First-principles data

When La4SnSe2S [Imma] is calculated with r2SCAN+rVV10, the field gradient Vzz (Sn) is -0.77 ×10²¹ V/m², the field gradient's asymmetry (Sn) is 0.05, the field gradient Vzz (S) is -1.09 ×10²¹ V/m², the field gradient's asymmetry (S) is 0.58, the quadrupole coupling size (S) is 1.84 MHz and the highest NQR line (S) is 0.969 MHz.